Calculated properties

According to PBE, tetragonal Zr₂O₃ in P4₂/nmc has a unit cell volume (10 atoms) of 114.2 Å³.
According to PBEsol, tetragonal MgZn₄Te₅ in I4̄m2 has a unit cell volume of 579.1 Å³, a number of formula units Z of 2 and a volume per atom of 28.96 Å³.
At the r2SCAN+rVV10 level, monoclinic ZrRuP₂ in C2/m shows a unit cell volume (16 atoms) of 262.2 Å³.
At the r²SCAN level, orthorhombic SnGe₂SiO₈ in Cmmm shows a unit cell volume of 230.4 Å³ and a number of formula units Z of 2.
At the r²SCAN level, Hf2BN in R3m shows a unit cell volume (hexagonal axes, 48 atoms) of 597.1 Å³.
According to r²SCAN, tetragonal Zn₃Mn₉O₁₆ in P4̄m2 has a unit cell volume of 303.5 Å³ and a number of atoms in the cell of 28.
According to r²SCAN, rhombohedral Gd₂H₄S in R3̄m has a unit cell volume (hexagonal axes, Z = 3) of 259.3 Å³.
At the HSE06 level, monoclinic SrCa₄MgS₆ in C2/m shows a unit cell volume (Z = 2) of 550.9 Å³.
At the PBE level, trigonal GaAlAsSb in P3m1 shows a unit cell volume of 106.8 Å³ and a number of formula units Z of 1.
According to r²SCAN, tetragonal PtNi₃Si₄ in P4/mmm has a unit cell volume of 94.18 Å³ and a number of atoms in the cell of 8.
According to PBEsol, monoclinic CdIn₂ in C2/m has a unit cell volume (Z = 2) of 145.2 Å³.
According to HSE06, tetragonal BaRu₂SiP in I4mm has a unit cell volume (10 atoms) of 198.2 Å³ and a volume per atom of 19.82 Å³.